DFT results

[r2SCAN] Li3ClI2 in Imm2: volume of the conventional unit cell (12 atoms) = 336.9 Å³
[PBE] Li2PdP2O7 in Imma: volume of the conventional unit cell (Z = 4) = 629.2 Å³
[PBE] LuNbO4 in P-4m2: volume of the conventional unit cell = 69.01 Å³, number of formula units Z = 1
[r2SCAN+rVV10] Li2CuAl in P4/nmm: volume of the conventional unit cell (8 atoms) = 114.8 Å³
[r2SCANh] Eu in Im-3m: volume of the conventional unit cell (2 atoms) = 92.18 Å³
[PET-OMat-S+D3(BJ) (machine-learned potential)] LiSr2AuO4 in P4/mmm: volume of the conventional unit cell = 111.2 Å³, number of formula units Z = 1
[r2SCAN] KCdN3O6 in R3: volume of the conventional unit cell (hexagonal axes, 33 atoms) = 450.3 Å³
[r2SCAN+rVV10] chalcopyrite ZnSnP2 in I-42d: volume of the conventional unit cell = 357.8 Å³, number of formula units Z = 4
[r2SCAN] Hf2Mo2C3N in Pmmm: volume of the conventional unit cell (8 atoms) = 91.53 Å³
[r2SCAN+rVV10] HgSn2Br6 in C2/m: volume of the conventional unit cell (Z = 2) = 532.3 Å³
[r2SCAN] Pd3In2Sb2 in P21/c: volume of the conventional unit cell = 307.3 Å³, number of atoms in the cell = 14
[PBEsol] K2PtI2Br2 in Cmmm: volume of the conventional unit cell = 505.4 Å³, number of atoms in the cell = 14
[r2SCAN] PtAu3 in P-6m2: volume of the conventional unit cell (4 atoms) = 67.72 Å³, volume per atom = 16.93 Å³
[r2SCAN+rVV10] NiPSe3 in C2/m: volume of the conventional unit cell = 429.6 Å³, number of formula units Z = 4, volume per atom = 21.48 Å³
[r2SCAN+rVV10] SrAs2O4 in C2: volume of the conventional unit cell = 491.4 Å³, number of atoms in the cell = 28
[SevenNet-0 (machine-learned potential)] Al2NP in R3m: volume of the conventional unit cell (hexagonal axes, Z = 3) = 178.2 Å³